Simulation summary

Formula; Symmetry; Functional; Result
RbBaCoF6; F-43m; r²SCAN+U; "cell volume V (36 atoms) 539.3 Å³; volume per atom 14.98 Å³"
InAl3As2Bi2; P3m1; r²SCAN; "conventional cell volume 228.9 Å³; number of formula units Z 1"
B6N5Sb; Cm; GFN1-xTB (tight binding); "unit cell volume 188.1 Å³; number of formula units Z 2"
Ba2BiInO6; Fm-3m; r²SCAN+rVV10; "cell volume V 599.2 Å³; number of atoms in the cell 40; volume per atom 14.98 Å³"
Y2LuF3Br6; C2/m; r²SCAN+rVV10; "cell volume 667.0 Å³; number of formula units Z 2"
CaMg4Ga2; P42/mnm; r²SCAN; unit cell volume (Z = 2) 315.0 Å³
Pb2InUS6; R3; r²SCAN+rVV10; unit cell volume (hexagonal axes, 30 atoms) 762.9 Å³
Cd2SnS2Te; I4/mmm; GGA-PBEsol; unit cell volume (12 atoms) 286.4 Å³
Y2SSeH2; P-3m1; GGA-PBEsol; "unit cell volume 91.88 Å³; number of formula units Z 1; volume per atom 15.31 Å³"
Li3ScO3; Pm-3m; r²SCAN; "unit-cell volume 72.45 Å³; number of atoms in the cell 7"
Sc2SbAsO6; R3m; GGA-PBEsol; unit cell volume (hexagonal axes, 30 atoms) 433.7 Å³
MgSc2Si2; P4/mbm; PET-OMat-S (machine-learned potential); "conventional cell volume 187.1 Å³; number of atoms in the cell 10; volume per atom 18.71 Å³"